Simulation summary

* Ca2CuSi [Fm-3m, no. 225]: TM DOS near E_F (about ±0.2 eV) 0.439 states/eV per atom, ⟨v_F⟩ 5.160 10⁵ m/s
* CaAg2 [Imma, no. 74]: mBEEF DOS near E_F (about ±0.2 eV) 0.366 states/eV per atom
* TiPtCoCu [Pmmm]: LDA DOS near E_F (about ±0.2 eV) 0.249 states/eV per atom, ⟨v_F⟩ 3.372 10⁵ m/s
* TaCoIrAl [Pmmm, no. 47]: PBEsol+SOC DOS near E_F (about ±0.2 eV) 0.753 states/eV per atom, highest spin moment of any atom 0.507 μB, maximum on-site orbital magnetic moment (absolute value) 0.012 μB
* FeCo2Sb [I4/mmm], -0.5% biaxial strain in the (001) plane: PBEsol DOS near E_F (about ±0.2 eV) 1.045 states/eV per atom, ⟨v_F⟩ 2.541 10⁵ m/s, spin polarization P close to the Fermi level -47.26 %, highest spin moment of any atom 2.690 μB, strain energy per atom 0.458 meV per atom, mean in-plane stress (negative in compression) -0.689 GPa
* Pd3Al [Pm-3m]: LAK DOS near E_F (about ±0.2 eV) 0.750 states/eV per atom, ⟨v_F⟩ 3.622 10⁵ m/s
* NbCu3Al [Cmcm, no. 63], uniaxial ε_[001] = +1.5%, ε_⊥ = 0: HSE12 DOS near E_F (about ±0.2 eV) 0.315 states/eV per atom
* CrCo5 [P-62m, no. 189], in the unit cell of CrIr5: PBEsol (remark: doubtful) DOS near E_F (about ±0.2 eV) 1.189 states/eV per atom, spin polarization P close to the Fermi level -56.91 %, highest spin moment of any atom 3.161 μB